First-principles data

We ran GFN1-xTB (tight binding) on Ga3AlP2As2 (Amm2) and found that its cell volume V is 363.2 Å³ and its number of atoms in the cell is 16. We ran DFT-HSE06 on NaTe (Pbcn) and found that its unit-cell volume is 1457 Å³ and its number of atoms in the cell is 48. When Ba2In (Pnma) is calculated with DFT-r2SCAN, the unit-cell volume is 536.0 Å³, the number of formula units Z is 4 and the volume per atom is 44.67 Å³. We ran DFT-r2SCAN on chalcopyrite copper gallium selenide (I-42d) and found that its unit cell volume (16 atoms) is 349.0 Å³. When Mg3HgSe4 (Cmmm) is calculated with DFT-r2SCAN, the cell volume is 344.0 Å³, the number of formula units Z is 2 and the volume per atom is 21.50 Å³. We ran SCAN on SrAlSn (P-6m2) and found that its unit-cell volume is 87.34 Å³ and its number of atoms in the cell is 3. We ran PET-OMAD-S (machine-learned potential) on NaNbO3 (R3m) and found that its volume of the conventional unit cell (hexagonal axes) is 186.2 Å³, its number of atoms in the cell is 15 and its volume per atom is 12.41 Å³. We ran DFT-r2SCAN on LuPaRh2 (P21/m) and found that its cell volume V (Z = 2) is 165.4 Å³ and its volume per atom is 20.67 Å³.